DFT results

Compound; Symmetry; Functional; Result
Tl3VO4; #217; r²SCAN+rVV10; decomposition energy (negative if stable) 78 meV/atom
Rb2S5; #5; r²SCAN+rVV10; "decomposition energy (negative if stable) 27 meV/atom; cohesive energy E_c 3.15 eV per atom"
Ti2VB6; #191; r²SCAN; "decomposition energy (negative if stable) 4 meV/atom; DOS at E_F 0.29 per eV per atom"
Ba3CaMoO7; #11; r²SCAN; decomposition energy (negative if stable) -2 meV/atom
CuNCl; #164; r²SCAN+D3; decomposition energy (negative if stable) -4 meV/atom
LaBi2O4Cl; P4/mmm; GGA-PBE; decomposition energy (negative if stable) -48 meV/atom
LaPd3Al2; #191; r²SCAN; "decomposition energy (negative if stable) 15 meV/atom; DOS at E_F 0.50 per eV per atom"
LuAgSe2; R-3m; HSE; decomposition energy (negative if stable) 31 meV/atom
Cs3CoO3(O2); P-1; r²SCAN+U; decomposition energy (negative if stable) 33 meV/atom
CaTaN2; #166; r²SCAN; "decomposition energy (negative if stable) 21 meV/atom; DOS at E_F 0.31 per eV per atom"
Mn2FeCl7; #1; r²SCAN+rVV10; decomposition energy (negative if stable) 20 meV/atom
LiCuNbBr7; #12; r²SCAN+rVV10; decomposition energy (negative if stable) 9 meV/atom